{"compound": "L12 LuAl3", "space_group": "No. 221", "system": "n-type carriers", "method": "r2SCAN + spin-orbit coupling", "remark": "The undoped crystal's own electrons and holes change the coefficient by 10 μV/K or more up to 10²¹ per cm³ at 300 K, up to 10²¹ at 600 K and up to 10²¹ at 900 K, and the second set's often at heavier doping and lower temperature too. Those values, of which some even have their sign reversed, hang on the overlap, and on giving electrons and holes the same relaxation time. r2SCAN can close a real gap. HSE06 gives these bands no gap", "S (300 K, doping 1e+18 cm⁻³) [μV K⁻¹]": 0, "S (300 K, doping 1e+19 cm⁻³) [μV K⁻¹]": 0, "S (300 K, doping 1e+20 cm⁻³) [μV K⁻¹]": 0, "S (300 K, doping 1e+21 cm⁻³) [μV K⁻¹]": 1}
{"compound": "BeZn4Se4Te", "space_group": "No. 8", "method": "r2SCAN", "crystal density [g cm⁻³]": 5.247, "mean NN distance [Å]": 2.394, "length of lattice vector a [Å]": 13.22, "b-axis lattice constant [Å]": 4.000, "c lattice constant [Å]": 9.794, "conventional unit-cell parameter β [°]": 119.2}
{"compound": "Zr3W4N12 (110) surface", "space_group": "No. 125", "method": "r2SCAN", "remark": "perhaps lowered by a distortion", "γ_surf [J/m2]": 1.3}
{"compound": "Nb3CrC4", "space_group": "Pm-3m", "system": "+2% biaxial strain in the (001) plane, other dimensions held", "method": "HSE06", "lowest zone-center optical phonon frequency (negative if imaginary) [cm-1]": 187.7}